Computed values

Q: What does HSE06+SOC give for InSb2Se (space group C2/m)?
A: The undoped Seebeck coefficient (best conducting, 300 K) is 62 μV/K, the undoped Seebeck coefficient (best conducting, 600 K) is 59 μV/K, the undoped Seebeck coefficient (best conducting, 900 K) is 53 μV/K, the undoped Seebeck coefficient (second, 300 K) is -189 μV/K, the undoped Seebeck coefficient (second, 600 K) is -104 μV/K and the undoped Seebeck coefficient (second, 900 K) is -43 μV/K.

Task: estimate the r2SCAN result for SrPtGa (space group Pnma).
Answer: states at the Fermi level 0.77 per eV per atom

Task: estimate the r2SCAN result for CaLaAgAl (space group F-43m).
Answer: states at the Fermi level per eV per atom of its element (Ca 3d) 0.40, states at the Fermi level per eV per atom of its element (La 5d) 0.82, states at the Fermi level per eV per atom of its element (La 4f) 0.12, states at the Fermi level per eV per atom of its element (Ag 4d) 0.079 and states at the Fermi level per eV per atom of its element (Al 3p) 1.10

Q: What does r2SCAN give for Pd3Bi (space group Pmmn)?
A: The absorption of a small sphere in water (400 to 700 nm) is 17 μm²/μm³ and the absorption of a small sphere in water (700 to 1350 nm) is 4.8 μm²/μm³.